Ba2ZnTeO6 (C2/m) by r2SCAN => modulus of rigidity 52 GPa, E-modulus 136 GPa
Sr3Y(BO3)3 (R-3), Mg_i by r2SCAN (remark: for that concentration alone) => binding energy (BE) of one additional Mg atom -3.46 eV